1. C6H6CuIN2O in P21/c: r2SCAN+rVV10 unit cell volume (68 atoms) 824.2 Å³
2. ZnCu6 in R-3m, rhombohedral: PET-OMat-S (machine-learned potential) unit cell volume (hexagonal axes, 21 atoms) 254.7 Å³